PBEsol predicts that tetragonal V2InYO8 in I-4 has an atomic volume of 11.3 Å³/atom.